orthorhombic iridium monosilicide, (011)-oriented surface by r²SCAN (remark: on (011), O next to Si, H to Ir) → activation barrier Ea for H2O(ads) dissociation calculated with the r2SCAN functional 0.19 eV, energy of the H2O dissociation transition state with the r2SCAN functional -0.53 eV, r2SCAN dissociative adsorption energy of H2O (adjacent fragments) -1.90 eV